DFT results

BiScSb2Te6 (#8), 2D sheet, 2 ML
functional: rVV10
cleavage energy: 0.44 J/m^2

Ge2CO2 (#119), 2D sheet, 2 ML
functional: PBE+D3
cleavage energy: 0.39 J/m^2

CdTiCl6 (C2), sheet, 1 layer
functional: PET-MAD-S 1.6+D3(BJ) (machine-learned potential)
cleavage energy: 0.20 J/m^2

Bi2Sb2SeTe5 (#6), 2D sheet, 2 ML
functional: PBE+D3(BJ)
cleavage energy: 0.45 J/m^2